{"compound": "orthorhombic Ga9 Ni2 Sc3", "space_group": "Immm", "method": "r²SCAN", "shortest Ni–Ga bond length [Å]": 2.43, "smallest gallium–gallium separation d_min [Å]": 2.46, "shortest Sc–Ni bond length [Å]": 2.91, "shortest Sc–Ga bond length [Å]": 2.94}
{"compound": "ScNiPtGa", "space_group": "P-3m1", "method": "r²SCAN", "shortest Ni–Ga bond length [Å]": 2.48, "shortest Pt–Ga bond length [Å]": 2.56, "shortest Sc–Ni bond length [Å]": 2.60}